- LaPa2Zn9 (R-3m): r2SCAN (remark: the magnetic order is undecided) net moment 1.47 μB/formula unit
- Ca2MnS3 (P-3m1): r2SCAN net moment 0.00 μB/formula unit
- rubidium niobium oxide RbNbO₃ (P4mm): r2SCAN net moment 0.00 μB/formula unit
- thallium mercury oxide Tl₂HgO₂ (Pnnm): rev-vdW-DF2 net moment 0.00 μB/formula unit
- neptunium telluride Np₂Te₃ (Pnma): r2SCAN+rVV10 net moment 0.00 μB/formula unit
- samarium scandium phosphide SmScP₂ (R3̄m): PBEsol (remark: other calculations of this phase find no net moment) net moment 5.17 μB/formula unit
- Mn₂Se₂S (P1̄): r2SCAN net moment 8.0 μB/formula unit
- magnesium titanium selenide Mg₂Ti₂Se₅ (C2/c): r2SCAN+rVV10 net moment 0.00 μB/formula unit
- rubidium vanadium iodide RbVI₆ (C2/m): r2SCAN (remark: doubtful: it relaxed to a cell whose proportions differ from the given one's by over 8%; another spin order may be lower) net moment 2.23 μB/formula unit
- Ni5SiS2 (I4/mmm): r2SCAN (remark: the magnetic order is undecided) net moment 0.00 μB/formula unit
- HfZrMoO6 (Cm): PBEsol (remark: another spin order may be lower) net moment 1.98 μB/formula unit
- CsK2AuO2 (Pnma): r2SCAN net moment 0.00 μB/formula unit
- iron cobalt silicide Fe₃CoSi₄ (R3): WC net moment 1.49 μB/formula unit
- Zn₃Si₂O₇ (C222₁): r2SCAN net moment 0.00 μB/formula unit
- AlSi₄C₄N (R3m): HSE06 net moment 0.00 μB/formula unit
- Fe₃Pd₁₂Al intermetallic (P4/mmm): r2SCAN net moment 13.41 μB/formula unit